When orthorhombic VFeO4 (Pnc2) is calculated with r2SCAN+U shifted to the HSE06 gap, the onset of direct absorption at 1 per μm is 3.03 eV, the calculated onset above band gap is 0.20 eV, the onset of direct absorption at 10 per μm is 3.16 eV, the direct absorption at 589 nm is 0.00 per μm and the efficiency of an ideal solar cell 0.5 μm thick by direct absorption is 3.8 %.